Calculated properties

## Ag2Cu2O3 (I41/amd), at 9 GPa
PBEsol results
spin polarization ratio near the Fermi energy: 5.17 %

## spinel MnNi2O4
r²SCAN results
spin polarization ratio near the Fermi energy: 99.99 %

## Mo5N8V3 (No. 187), Ti_V (site 1 of 2), with 16.7% titanium
r²SCAN results
spin polarization ratio near the Fermi energy: -5.59 %
net spin magnetic moment per cell: 2.899 Bohr magnetons
maximum site-projected spin moment: 0.658 Bohr magnetons

## AgDySi (No. 189)
PBEsol results
spin polarization ratio near the Fermi energy: -89.15 %
maximum site-projected spin moment: 4.750 Bohr magnetons

## Al2CuInO5 (No. 156), with the lattice vectors of Sc2CuInO5
r2SCAN+rVV10 results
remark: doubtful
spin polarization ratio near the Fermi energy: -61.79 %

## Al3FeHf3Pt2 (No. 189)
LDA results
spin polarization ratio near the Fermi energy: -0.55 %
maximum site-projected spin moment: 0.852 Bohr magnetons

## ferric iodide (No. 193), with the lattice vectors of RuI3
SCAN results
spin polarization ratio near the Fermi energy: -6.86 %
maximum site-projected spin moment: 3.669 Bohr magnetons

## Co2ZnGe (P4/mmm), Cu substituting for Co, 1 in 16
r²SCAN results
spin polarization ratio near the Fermi energy: 2.62 %
net spin magnetic moment per cell: 9.252 Bohr magnetons
maximum site-projected spin moment: 0.914 Bohr magnetons

## Ir3O12Sr5 (No. 189), Ru_Ir, 1/6 substitution
PBEsol results
spin polarization ratio near the Fermi energy: 7.52 %
net spin magnetic moment per cell: 0.231 Bohr magnetons
maximum site-projected spin moment: 1.006 Bohr magnetons